Simulation summary

| Crystal | Space group | Method | Result |
|---|---|---|---|
| GaSiAsO₅ | P2₁/c | r²SCAN+rVV10 | cell volume V 448.0 Å³; number of atoms in the cell 32 |
| TiCo₄Al₃ | I4/mmm | r2SCAN | cell volume V (Z = 2) 187.8 Å³ |
| TaNbN2 | P321 | PBE | cell volume V 139.9 Å³; number of formula units Z 3; volume per atom 11.66 Å³ |
| Sn₂(SO₄)F₂ | C2/c | r²SCAN+rVV10 | cell volume V 536.0 Å³; number of formula units Z 4 |